Q: What does CHGNet 0.3.0 (machine-learned potential) give for ZnHfO3 (R3c)?
A: The unit cell volume (hexagonal axes) is 353.4 Å³ and the number of atoms in the cell is 30.

Task: estimate the PET-MAD-S 1.6+D3(BJ) (machine-learned potential) result for In2GaAl3N6 (P31c).
Answer: unit cell volume 290.0 Å³, number of atoms in the cell 24 and volume per atom 12.08 Å³

Task: estimate the PBEsol result for Mg3P2 (Pn-3m).
Answer: unit cell volume 214.1 Å³ and number of atoms in the cell 10

Q: What does PBEsol give for Cs2Sr2Cl3I3 (P-4m2)?
A: The unit cell volume (10 atoms) is 427.9 Å³ and the volume per atom is 42.79 Å³.

Task: estimate the r2SCAN result for La3Cu4 (Cmcm).
Answer: unit cell volume 614.6 Å³ and number of formula units Z 4

Task: estimate the r2SCAN result for LaYAg2 (Fm-3m).
Answer: unit cell volume 414.7 Å³ and number of atoms in the cell 16

Task: estimate the r2SCAN+U result for Li2CoAlO4 (C2/m).
Answer: unit cell volume (16 atoms) 127.7 Å³

Task: estimate the LDA result for CdZn3O4 (P-4m2).
Answer: unit cell volume 97.21 Å³, number of formula units Z 1 and volume per atom 12.15 Å³

Q: What does HSE06 give for La2Th3O9 (I-4m2)?
A: The unit cell volume (Z = 2) is 445.5 Å³ and the volume per atom is 15.91 Å³.

Task: estimate the PBEsol result for Y3Al2InN6 (P3m1).
Answer: unit cell volume (12 atoms) 178.3 Å³

Q: What does r2SCAN0 give for NdB4 (P4/mbm)?
A: The unit cell volume is 214.2 Å³ and the number of formula units Z is 4.

Q: What does PET-OMat-S (machine-learned potential) give for IrMo4Al5 (P4/mmm)?
A: The unit cell volume is 151.1 Å³ and the number of atoms in the cell is 10.

Task: estimate the r2SCAN+D3(BJ) result for HfSe3 (P21/m).
Answer: unit cell volume 188.5 Å³, number of atoms in the cell 8 and volume per atom 23.56 Å³

Q: What does PET-OMAD-S (machine-learned potential) give for RbLiMgSe2 (I-4m2)?
A: The unit cell volume is 255.0 Å³ and the number of formula units Z is 2.

Q: What does PBEsol give for In2F3 (C2/m)?
A: The unit cell volume is 359.0 Å³ and the number of atoms in the cell is 20.

Q: What does r2SCAN give for beta-NaFeO2-type LiInS2?
A: The unit cell volume is 366.4 Å³ and the number of formula units Z is 4.

Q: What does r2SCAN give for Ag2Au3Zn3 (Immm)?
A: The unit cell volume (Z = 2) is 256.6 Å³.

Task: estimate the r2SCAN result for Cu2AlTe2I (I-4m2).
Answer: unit cell volume (Z = 2) 329.3 Å³

Task: estimate the SevenNet-l3i5 (machine-learned potential) result for Sc3RuRh2Ga3 (P-62m).
Answer: unit cell volume (9 atoms) 149.4 Å³ and volume per atom 16.60 Å³

Task: estimate the r2SCAN+rVV10 result for Na2ZnSe2 (Cmc21).
Answer: unit cell volume (Z = 4) 452.0 Å³

Q: What does PET-MAD-S 1.6 (machine-learned potential) give for PbCdSe2 (P3m1)?
A: The unit cell volume (Z = 1) is 135.0 Å³ and the volume per atom is 33.75 Å³.

Q: What does AM05 give for Ta2Nb3Ti2 (R-3m)?
A: The unit cell volume (hexagonal axes, 21 atoms) is 362.7 Å³ and the volume per atom is 17.27 Å³.

Q: What does r2SCAN give for RbMnVF6 (P312)?
A: The unit cell volume (Z = 1) is 154.4 Å³ and the volume per atom is 17.16 Å³.

Q: What does PBEsol give for MnCoPd3Pt3 (P-4m2)?
A: The unit cell volume (8 atoms) is 113.7 Å³.

Task: estimate the PBEsol result for Pd7Ge2Si2 (P3m1).
Answer: unit cell volume (Z = 1) 170.7 Å³

Q: What does PBE+D3(BJ) give for NbPBr (P-6m2)?
A: The unit cell volume (Z = 2) is 116.0 Å³.

Task: estimate the r2SCAN result for Si7C (Pmm2).
Answer: unit cell volume 138.1 Å³ and number of formula units Z 1

Task: estimate the r2SCANh result for NbAu2 (P6/mmm).
Answer: unit cell volume 51.18 Å³ and number of atoms in the cell 3

Q: What does mBEEF give for Ge5Si2C (P3m1)?
A: The unit cell volume (8 atoms) is 153.5 Å³.

Q: What does r2SCAN give for MgAsP (Pna21)?
A: The unit cell volume is 300.1 Å³, the number of formula units Z is 4 and the volume per atom is 25.01 Å³.

Task: estimate the r2SCAN result for Ca7La2Sm2O9 (I4/mmm).
Answer: unit cell volume 653.6 Å³, number of atoms in the cell 40 and volume per atom 16.34 Å³

Q: What does r2SCAN+D3(BJ)-ATM give for MoNbS4 (P-6m2)?
A: The unit cell volume (6 atoms) is 113.3 Å³ and the volume per atom is 18.89 Å³.